Simulation summary

Calculations on C15 NbCo₂ with r2SCAN+D3 yield an enthalpy of formation of -0.07 eV/atom. Experimentally, it has a formation enthalpy of -13.7 kcal/mol (298 K).
With DFT-r2SCAN, we obtain for La₂Pd₃InAl₄ (P-4m2, No. 115) a reflectance (λ = 450 nm) of 50 %, a reflectance (λ = 550 nm) of 56 %, a reflectance (λ = 633 nm) of 53 % and a reflectance (λ = 650 nm) of 53 %.